| formula | symmetry | case | functional | energy of substitution [eV] |
|---|---|---|---|---|
| Ca3GaO | Pm-3m | silicon dopant on a gallium site, site fraction 1/7 | PBEsol | -0.5 |
| MgRh6Si4 | P-6m2 | antimony dopant on a silicon site (9-fold site), site fraction 1/12 | PBEsol | 1.8 |